[r2SCAN+rVV10] tetragonal Cu6TaNbTe8 in P-4m2: maximum phonon wavenumber = 267 cm⁻¹, highest zone-centre LO frequency = 267 cm⁻¹, mean phonon frequency = 135 cm⁻¹, T_D derived from the average phonon frequency = 260 K, maximum phonon gap = 36 cm⁻¹, vibrational energy at 0 K = 25.2 meV atom⁻¹
[r²SCAN] half-Heusler hafnium nickel tin in F-43m: maximum phonon wavenumber = 254 cm⁻¹, highest zone-centre LO frequency = 254 cm⁻¹, mean phonon frequency = 164 cm⁻¹, T_D derived from the average phonon frequency = 315 K, maximum phonon gap = 14 cm⁻¹, vibrational energy at 0 K = 30.5 meV atom⁻¹
[r2SCAN+U] triclinic Ba3TiTa2O9 in P-1 (remark: has imaginary modes; may be too low, without LO-TO splitting): maximum phonon wavenumber = 758 cm⁻¹
[r2SCAN+rVV10] orthorhombic BaY2Se4 in Pnma: maximum phonon wavenumber = 247 cm⁻¹, highest zone-centre LO frequency = 247 cm⁻¹, mean phonon frequency = 129 cm⁻¹, T_D derived from the average phonon frequency = 248 K, maximum phonon gap = 0 cm⁻¹, vibrational energy at 0 K = 24.0 meV atom⁻¹